Simulation summary

ZnSe (Fm-3m) was studied in PET-OMAD-S (machine-learned potential), where its cell volume V (8 atoms) equals 146.4 Å³.